DFT results

CuPt2Fe (space group No. 123) by PET-OMat-S (machine-learned potential) → unit cell volume 55.52 Å³, number of atoms in the cell 4
TaNb2PO10 (space group Pm) by r2SCAN → unit cell volume 182.9 Å³, number of formula units Z 1
Ga3AlN2PSb (space group No. 44) by PET-OMat-S (machine-learned potential) → unit cell volume (32 atoms) 558.9 Å³, volume per atom 17.47 Å³
Co8Mo (space group No. 139) by r2SCAN → unit cell volume 203.9 Å³, number of atoms in the cell 18
In3NPAs (space group No. 8) by r2SCAN → unit cell volume (12 atoms) 271.6 Å³
SnAuAgO2 (space group No. 15) by MACE-MPA-0 (machine-learned potential) → unit cell volume 350.2 Å³, number of formula units Z 4
GaCr3 (space group No. 225) by HSE06 → unit cell volume 236.4 Å³, number of atoms in the cell 16, volume per atom 14.78 Å³
Heusler GaNi2Zr by PET-OMat-S (machine-learned potential) → unit cell volume (Z = 4) 227.6 Å³
Sn2BiSbSe2S3 (space group Cm) by LDA → unit cell volume (Z = 2) 461.9 Å³
KYNb2O6 (space group I-42m) by SevenNet-l3i5 (machine-learned potential) → unit cell volume (20 atoms) 260.3 Å³
TiWO5 (space group Pm) by RPBE → unit cell volume (Z = 1) 95.14 Å³, volume per atom 13.59 Å³
VCaNa2F7 (space group No. 74) by PBE+U → unit cell volume (44 atoms) 667.9 Å³, volume per atom 15.18 Å³